At the r²SCAN+rVV10 level, BaB2Se4 in Cc (at 600 K) shows a median free path ℓ of the phonons that carry heat of 3.0 nm, a median group velocity v_g of the heat carriers of 1.7 km s⁻¹ and a τ_median of heat-conducting phonons of 2.0 ps.
At the r2SCAN meta-GGA level, quartz (SiO2) in P3221 (at 300 K) shows a median free path ℓ of the phonons that carry heat of 8.3 nm, a median group velocity v_g of the heat carriers of 3.5 km s⁻¹ and a τ_median of heat-conducting phonons of 2.5 ps.
According to r2SCAN meta-GGA, ordered Mg0.75Zn0.25O in Cm (at 600 K) has a median free path ℓ of the phonons that carry heat of 21 nm, a median group velocity v_g of the heat carriers of 3.6 km s⁻¹ and a τ_median of heat-conducting phonons of 6.6 ps.
According to r2SCAN meta-GGA, NaYMgWO6 in P21 (at 600 K) has a median free path ℓ of the phonons that carry heat of 21 nm, a median group velocity v_g of the heat carriers of 3.1 km s⁻¹ and a τ_median of heat-conducting phonons of 5.6 ps.